## ordered MnIn0.5Ga0.5 (P4/mmm)
DFT (LDA) results
average DOS within approximately ±0.2 eV of the Fermi level: 0.621 states/eV per atom
average electron speed at the Fermi level: 3.448 10⁵ m/s
spin polarization ratio near the Fermi energy: -22.16 %
maximum atom-resolved spin moment: 2.744 μ_B

## Ru4NiAl5 (C2/m), +3% strain along [010], no Poisson relaxation
hybrid DFT (HSE06) results
average DOS within approximately ±0.2 eV of the Fermi level: 0.243 states/eV per atom
strain energy: 13.10 meV atom⁻¹
σ_uniaxial (tensile > 0): 10.59 GPa

## RhCoAl2 (Fm-3m), (110) face, 4.1-Å-thick slab
MS-B86bl results
average DOS within approximately ±0.2 eV of the Fermi level: 0.767 states/eV per atom

## CrMn2Si (Fm-3m)
DFT (LDA) results
average DOS within approximately ±0.2 eV of the Fermi level: 0.864 states/eV per atom
average electron speed at the Fermi level: 2.240 10⁵ m/s

## Mg5Zn (P-6m2)
MS0 results
average DOS within approximately ±0.2 eV of the Fermi level: 0.348 states/eV per atom

## SrTi2Ir3 (P4/mmm)
DFT (LDA) results
average DOS within approximately ±0.2 eV of the Fermi level: 0.608 states/eV per atom

## Co4Pt5Cu (P4/mmm), +1% biaxial strain in the (001) plane
DFT (LDA) results
average DOS within approximately ±0.2 eV of the Fermi level: 1.080 states/eV per atom
spin polarization ratio near the Fermi energy: -52.70 %
maximum atom-resolved spin moment: 1.837 μ_B
magnetocrystalline anisotropy energy (positive for an easy axis): 0.555 meV atom⁻¹
Ku: 6.962 MJ/m³
orbital moment m_orb of the most strongly magnetic element: 0.080 μ_B

## NiAs-type NbS, under uniaxial strain of -1.5% in the [11-20] direction
DFT-PBEsol results
average DOS within approximately ±0.2 eV of the Fermi level: 0.655 states/eV per atom
average electron speed at the Fermi level: 5.251 10⁵ m/s
strain energy: 1.517 meV atom⁻¹
σ_uniaxial (tensile > 0): -2.372 GPa